Calculated properties

Crystal & Symmetry & Case & Theory & Remark & Result \\
\hline
Rb$_5$VO$_4$F$_2$ & Amm2 & - & r²SCAN & - & mean electron effective mass 0.72 electron masses \\
Ag$_3$BiO$_4$ & P$\bar{4}$3n & - & r²SCAN & - & states at the Fermi level per eV per atom of its element (Ag 4d) 0.51; states at the Fermi level per eV per atom of its element (Bi 6s) 0.016; states at the Fermi level per eV per atom of its element (Bi 6p) 0.060; states at the Fermi level per eV per atom of its element (O 2p) 0.50 \\
Y$_2$AuZn$_5$ & Cmcm & - & r²SCAN & - & states at the Fermi level 0.48 per eV per atom \\
SrLaZn$_2$Sb$_2$ & P$\bar{3}$m1 & - & PET-MAD-S 1.6 (machine-learned potential) & - & lowest optical phonon at the zone centre (negative if imaginary) 69.51 cm⁻¹ \\
CaB$_2$S$_3$O$_{13}$ & P2$_1$/m & - & r²SCAN & - & r2SCAN gap without the coupling 7.30 eV \\
Sr$_2$PbSnO$_6$ & P2$_1$/c & - & GAM & - & volume 15 Å³ per atom \\
LaNiRhAsP & P4/nmm & - & r²SCAN & - & shear modulus 63.1 GPa; Young's modulus 164 GPa; Poisson ratio 0.30; density 8.03 g/cm³; hydrostatic bulk modulus 133 GPa \\
PbTa$_2$O$_6$ & P4/mmm & uniaxial strain ∥ [001]: +2.25% & GGA-PBEsol & doubtful: two programs disagree under PBEsol & lowest optical phonon at the zone centre (negative if imaginary) -69.35 cm⁻¹ \\
La2IrSn & P21/m & - & r²SCAN & - & field gradient Vzz (Sn) 19.8 ×10²¹ V/m²; field gradient's asymmetry (Sn) 0.45 \\
AgAuP$_3$ & C2/m & temperature: 300 K & r²SCAN & - & lattice thermal conductivity within one 100 nm grain (a) 2.9 W/(m K); lattice thermal conductivity within one 100 nm grain (b) 1.5 W/(m K); lattice thermal conductivity within one 100 nm grain (c) 2.5 W/(m K) \\
CaGa$_4$O$_7$(111) slab & C2/c & O termination above Ca, Ga and O & r²SCAN & - & filled surface states above valence top 0.46 eV; tensile surface stress averaged over directions 1.0 N/m \\
SrMnTi(PO4)3 & Cc & - & r2SCAN+U & - & nearest neighbours (P–O) 1.51 Å; nearest neighbours (Mn–O) 1.86 Å; nearest neighbours (Ti–O) 1.88 Å; nearest neighbours (Sr–O) 2.51 Å \\